Computed values

crystal	space group	functional	result
Na3Y3ZrS8	R-3m, no. 166	r²SCAN	unit cell volume (hexagonal axes) 1066 Å³; number of atoms in the cell 45; volume per atom 23.69 Å³
SrRu2Ga2B	P4/mmm, no. 123	r²SCAN	unit cell volume 100.3 Å³; number of atoms in the cell 6
HfSn3Se8	I-42m, no. 121	GGA-PBEsol	unit cell volume (Z = 2) 598.6 Å³; volume per atom 24.94 Å³
TiSn5O12	P2/c, no. 13	r2SCAN+rVV10	unit cell volume 414.4 Å³; number of atoms in the cell 36
La2AuGa2	C2/m, no. 12	r²SCAN	unit cell volume (20 atoms) 509.0 Å³; volume per atom 25.45 Å³
B2 RuGa	-	MACE-MPA-0 (a learned potential that was trained on PBE), at its own relaxed structure and not DFT's	unit cell volume (2 atoms) 28.04 Å³; volume per atom 14.02 Å³
Pd2Cu10AgAu11	P4mm, no. 99	r²SCAN	unit cell volume (Z = 1) 356.2 Å³
LaZn4In	Cmmm, no. 65	HSE	unit cell volume 238.9 Å³; number of formula units Z 2
HfSnTaSe6	R3, no. 146	r2SCAN+D3(BJ)	unit cell volume (hexagonal axes) 682.0 Å³; number of atoms in the cell 27
La4Ru4SnGeSi2	I4mm, no. 107	r2SCAN+SOC	unit cell volume 543.6 Å³; number of formula units Z 2; volume per atom 22.65 Å³
VFeSn	F-43m, no. 216	r²SCAN	unit cell volume (Z = 4) 212.2 Å³
ReSSe	P-3m1, no. 164	PBE+D3(BJ)	unit cell volume (6 atoms) 107.8 Å³; volume per atom 17.97 Å³
Mn2GaSi	P21	r²SCAN	unit cell volume 106.6 Å³; number of formula units Z 2
Cs2ThH2S4	P-1, no. 2	r²SCAN	unit cell volume (9 atoms) 260.7 Å³; volume per atom 28.97 Å³
Mo13N18	P-62m, no. 189	r²SCAN	unit cell volume (Z = 1) 314.0 Å³
KNaSO4	P31c, no. 159	r²SCAN	unit cell volume 222.3 Å³; number of atoms in the cell 14